First-principles data

We ran r²SCAN on CaGa2Pd3 (P6/mmm, hexagonal) and found that its bulk modulus is 117 GPa.
We ran r²SCAN+U on MnO6PaSr2 (I4/mmm, tetragonal) and found that its formation energy is -3.19 eV/atom.
We ran r²SCAN+U on O6TiV2 (Cm, monoclinic) and found that its Curie Weiss temperature is 13 K.
We ran rVV10 on C5H13N3O3 (P-1, triclinic) (+2% biaxial strain in the (001) plane) and found that its calculated smallest direct gap is 3.502 eV.
We ran r²SCAN on the (Vac_O + Vac_Si) complex in zirconium(IV) silicate (I41/amd, tetragonal) (remark: the host may rearrange around v_O–v_Si(+1); v_O–v_Si can rearrange into a lower defect; the host may rearrange around v_Si(-1); v_Si can rearrange into a lower defect) and found that its binding energy (positive if they attract) (v_O(+2) + v_Si(-1) → v_O–v_Si(+1)) is 4.18 eV.
We ran r²SCAN+U shifted to the HSE06 gap on TiV7O12 (P1) and found that its calculated onset above band gap is 0.08 eV, its onset of direct absorption at 10 per μm is 1.18 eV, its direct absorption at 589 nm is 23 per μm and its efficiency of an ideal solar cell 0.5 μm thick by direct absorption is 30.5 %.
We ran GGA-PBEsol on MgS3Se3Zn5 (P3m1, trigonal) (+1.2% biaxial strain in the (0001) plane) and found that its lowest optical phonon at the zone centre (negative if imaginary) is 31.40 cm⁻¹, its mean electronic relative permittivity is 6.257, its long-wavelength refractive index (mean over directions) is 2.501 and its birefringence (extraordinary less ordinary index) is -0.035.
When BaCdGa4O8 (Imm2, orthorhombic) is calculated with r²SCAN, the mean electron effective mass is 0.32 m_e.